Q: What does r2SCAN+rVV10 give for In2AlAsSe3 [Cm] (at 600 K)?
A: The phonon frequency at 50% of cumulative κ_lat (grain size 100 nm) is 44 cm-1 and the phonon frequency at 90% of cumulative κ_lat (grain size 100 nm) is 98 cm-1.

Task: estimate the r2SCAN meta-GGA result for Sr3CaO4 [Cmmm] (at 300 K).
Answer: phonon frequency at 50% of cumulative κ_lat (grain size 100 nm) 91 cm-1 and phonon frequency at 90% of cumulative κ_lat (grain size 100 nm) 215 cm-1

Q: What does r2SCAN meta-GGA give for YRhTeO6 [P-31c] (at 600 K)?
A: The phonon frequency at 50% of cumulative κ_lat (grain size 100 nm) is 92 cm-1 and the phonon frequency at 90% of cumulative κ_lat (grain size 100 nm) is 234 cm-1.

Task: estimate the r2SCAN meta-GGA result for La3BeVS7 [P63] (at 600 K).
Answer: phonon frequency at 50% of cumulative κ_lat (grain size 100 nm) 41 cm-1 and phonon frequency at 90% of cumulative κ_lat (grain size 100 nm) 170 cm-1

Task: estimate the r2SCAN+U result for MgZnV4O10 [Amm2] (at 300 K).
Answer: phonon frequency at 50% of cumulative κ_lat (grain size 100 nm) 90 cm-1 and phonon frequency at 90% of cumulative κ_lat (grain size 100 nm) 516 cm-1

Task: estimate the r2SCAN+U result for Li2CoW2O8 [P-1] (at 600 K).
Answer: phonon frequency at 50% of cumulative κ_lat (grain size 100 nm) 74 cm-1 and phonon frequency at 90% of cumulative κ_lat (grain size 100 nm) 395 cm-1

Q: What does r2SCAN+rVV10 give for BaSr5Te6 [C2/m] (at 600 K)?
A: The phonon frequency at 50% of cumulative κ_lat (grain size 100 nm) is 55 cm-1 and the phonon frequency at 90% of cumulative κ_lat (grain size 100 nm) is 88 cm-1.

Q: What does r2SCAN meta-GGA give for CaBiO3 [R3] (at 600 K)?
A: The phonon frequency at 50% of cumulative κ_lat (grain size 100 nm) is 48 cm-1 and the phonon frequency at 90% of cumulative κ_lat (grain size 100 nm) is 182 cm-1.

Task: estimate the r2SCAN+rVV10 result for BaSrTe2 [R-3m] (at 300 K).
Answer: phonon frequency at 50% of cumulative κ_lat (grain size 100 nm) 60 cm-1 and phonon frequency at 90% of cumulative κ_lat (grain size 100 nm) 92 cm-1

Q: What does r2SCAN+U give for orthorhombic YMnO3 [Pnma] (at 300 K)?
A: The phonon frequency at 50% of cumulative κ_lat (grain size 100 nm) is 97 cm-1 and the phonon frequency at 90% of cumulative κ_lat (grain size 100 nm) is 402 cm-1.

Task: estimate the r2SCAN meta-GGA result for Ta2NiRuSn2 [I-42d] (at 300 K).
Answer: phonon frequency at 50% of cumulative κ_lat (grain size 100 nm) 78 cm-1 and phonon frequency at 90% of cumulative κ_lat (grain size 100 nm) 153 cm-1

Task: estimate the r2SCAN meta-GGA result for YCoB2 [Pnma] (at 600 K).
Answer: phonon frequency at 50% of cumulative κ_lat (grain size 100 nm) 114 cm-1 and phonon frequency at 90% of cumulative κ_lat (grain size 100 nm) 174 cm-1